First-principles data

Formula  Symmetry  Case  Functional  Result
RbLi2InBr5Cl  P1  at 1 GPa  r2SCAN  lowest zone-center optical phonon frequency (negative if imaginary) 43.39 cm⁻¹; mean electronic dielectric constant ε∞ 2.900; n_avg (long-wavelength limit, mean over directions) 1.703
orthorhombic PbCd4Se5  Imm2, #44  -  r2SCAN  lowest zone-center optical phonon frequency (negative if imaginary) 18.49 cm⁻¹; mean electronic dielectric constant ε∞ 6.591; n_avg (long-wavelength limit, mean over directions) 2.567
hexagonal TeAsCl  P63mc, #186  -1.2% uniaxial strain along [1-100]  PET-MAD-S 1.6+D3(BJ) (machine-learned potential)  lowest zone-center optical phonon frequency (negative if imaginary) 27.16 cm⁻¹
tetragonal CuAgMnSnSe4  I-4, #82  -  PET-OMat-S (machine-learned potential)  lowest zone-center optical phonon frequency (negative if imaginary) 40.80 cm⁻¹
1T-TaSe2  P-3m1, #164  +2% uniaxial strain along [1-100]  r2SCAN+D3(BJ)  lowest zone-center optical phonon frequency (negative if imaginary) 151.6 cm⁻¹
tetragonal La3AuIn2  P4/mmm, #123  -  HSE06  lowest zone-center optical phonon frequency (negative if imaginary) 48.97 cm⁻¹
tetragonal Au2ZnSiTe4  I-4, #82  -  MACE-MPA-0 (machine-learned potential)  lowest zone-center optical phonon frequency (negative if imaginary) 22.25 cm⁻¹
pyrite-type CdO2  -  -  r2SCAN  lowest zone-center optical phonon frequency (negative if imaginary) 81.16 cm⁻¹; mean electronic dielectric constant ε∞ 3.896; n_avg (long-wavelength limit, mean over directions) 1.974; ne − no 0.000
triclinic TeAt  P-1, #2  -  r2SCAN+D3(BJ)  lowest zone-center optical phonon frequency (negative if imaginary) -33.21 cm⁻¹
monoclinic HgPSeS2  C2/m, #12  -  HSE06+D3  lowest zone-center optical phonon frequency (negative if imaginary) -63.65 cm⁻¹
tetragonal Al2Se5  I4/m, #87  -2% uniaxial strain along [100]  r2SCAN  lowest zone-center optical phonon frequency (negative if imaginary) 93.24 cm⁻¹; mean electronic dielectric constant ε∞ 8.418; n_avg (long-wavelength limit, mean over directions) 2.901
cubic Hg7Sn  Fm-3m, #225  -  PBEsol  lowest zone-center optical phonon frequency (negative if imaginary) 11.40 cm⁻¹